First-principles data

With r2SCAN, we obtain for K₂AuH₃ (space group C2/c) a field gradient Vzz (K) of 2.17 ×10²¹ V/m², a field gradient's asymmetry (K) of 0.18, a quadrupole coupling size (K) of 3.16 MHz and a highest NQR line (K) of 1.59 MHz.